crystal & symmetry & theory & result \\
\hline
ZrNiZn4 & Pmma & DFT-r2SCAN & cell volume (Z = 2) 177.8 Å³ \\
AgAlTe$_{2}$ & Cm & DFT-r2SCAN & cell volume 249.9 Å³; number of formula units Z 2 \\
AgTlS2 & Amm2 & DFT-PBEsol & cell volume 801.0 Å³; number of atoms in the cell 32 \\
Na$_{5}$Fe$_{3}$O$_{8}$ & P1 & r²SCAN+U & cell volume (16 atoms) 200.0 Å³ \\
SiC & P63/mmc & PBE+D3(BJ) & cell volume 33.27 Å³; number of atoms in the cell 4; volume per atom 8.316 Å³ \\
Ba3CaO4 & Pm-3m & DFT-r2SCAN & cell volume 158.1 Å³; number of formula units Z 1; volume per atom 19.76 Å³ \\
Co2IrAl3 & P4/mmm & DFT-HSE06 & cell volume 72.59 Å³; number of formula units Z 1 \\
ZrTaMo$_{2}$Ge$_{2}$ & P4mm & r²SCAN-L & cell volume (Z = 1) 102.0 Å³ \\
Mo5Os4Ir15 & P-6m2 & DFT-r2SCAN & cell volume (24 atoms) 343.9 Å³ \\
AuAgNi$_{6}$In$_{4}$ & P3m1 & DFT-PBEsol & cell volume 176.4 Å³; number of formula units Z 1; volume per atom 14.70 Å³ \\
zinc-blende ZnS & F$\bar{4}$3m & DFT-PBEsol & cell volume 153.6 Å³; number of formula units Z 4 \\
TaCu2 & P6/mmm & DFT-r2SCAN & cell volume 40.44 Å³; number of atoms in the cell 3 \\
AlB$_{7}$N$_{8}$ & Imm2 & DFT (LDA) & cell volume 284.8 Å³; number of atoms in the cell 32; volume per atom 8.901 Å³ \\
ZrPt$_{8}$ & I4/mmm & DFT-r2SCAN & cell volume 283.7 Å³; number of formula units Z 2 \\
Mg$_{2}$ScWS$_{5}$O & P1 & DFT-PBEsol & cell volume 180.0 Å³; number of formula units Z 1 \\
ScPO4 & I41/a & DFT-r2SCAN & cell volume 229.9 Å³; number of atoms in the cell 24; volume per atom 9.580 Å³ \\
Ba$_{2}$Mg$_{4}$Ir$_{3}$ & I4/mmm & r²SCAN+rVV10 & cell volume 409.9 Å³; number of formula units Z 2 \\
Hf$_{3}$ZrFe$_{4}$ & P4/mmm & PET-OMat-S (machine-learned potential) & cell volume 123.9 Å³; number of formula units Z 1; volume per atom 15.49 Å³ \\
BaCu4Se3 & Cmcm & DFT-r2SCAN & cell volume 640.7 Å³; number of formula units Z 4 \\
BiGeTe$_{3}$ & R$\bar{3}$ & vdW-DF-cx & cell volume (hexagonal axes) 979.5 Å³; number of formula units Z 6 \\
TlAuUS$_{3}$ & Cmcm & r²SCAN+rVV10 & cell volume 595.2 Å³; number of formula units Z 4 \\
Mg$_{2}$Ga & I4/mmm & DFT-r2SCAN & cell volume 120.7 Å³; number of formula units Z 2; volume per atom 20.11 Å³ \\
Zr$_{2}$AgAl & Pmmm & SCAN & cell volume 77.15 Å³; number of formula units Z 1 \\
BaSr$_{2}$Nb$_{3}$O$_{9}$ & P4/mmm & SevenNet-0 (machine-learned potential) & cell volume (Z = 1) 208.4 Å³; volume per atom 13.89 Å³ \\
Ti3TlC & Pm-3m & MACE-MPA-0 (machine-learned potential) & cell volume (Z = 1) 75.77 Å³; volume per atom 15.15 Å³ \\
TeO$_{2}$F$_{2}$ & P4/mmm & DFT (LDA) & cell volume (Z = 1) 87.50 Å³ \\
In2O3 & R-3 & DFT-r2SCAN & cell volume (hexagonal axes) 403.7 Å³; number of formula units Z 6 \\
MgZn2S3 & P3m1 & DFT (LDA) & cell volume (Z = 1) 117.5 Å³ \\
NaCl-type SnAs & - & SevenNet-0 (machine-learned potential) & cell volume 198.0 Å³; number of atoms in the cell 8 \\
Na$_{3}$SrMnN$_{3}$ & P$\bar{3}$1m & DFT-r2SCAN & cell volume 293.0 Å³; number of formula units Z 2 \\
2H-AgFeO$_{2}$ & - & r²SCAN+U & cell volume 99.84 Å³; number of atoms in the cell 8; volume per atom 12.48 Å³ \\
CdGeGa2O5 & P3m1 & rev-vdW-DF2 & cell volume 107.1 Å³; number of formula units Z 1 \\